Simulation summary

Task: estimate the r²SCAN with spin–orbit coupling result for Cu2InGaSe4 (space group #82).
Answer: spin-orbit split-off energy 0.13 eV, valence-band spin splitting 1 meV, k-linear spin-splitting coefficient of the valence band 0.07 eV Å, spin-splitting energy ΔE (CB) 0.00 meV and conduction-band spin-splitting constant α 0.15 eV Å

Q: What does r²SCAN with spin–orbit coupling give for BaCu2Se2 (space group P-3m1)?
A: The spin-orbit split-off energy is 0.13 eV, the valence-band spin splitting is 0.00 meV, the k-linear spin-splitting coefficient of the valence band is 0.00 eV Å, the spin-splitting energy ΔE (CB) is 0.00 meV and the conduction-band spin-splitting constant α is 0.00 eV Å.